Within PBEsol, NbAg (space group Pmma, orthorhombic) is found to have a unit-cell volume of 67.49 Å³ and a number of formula units Z of 2.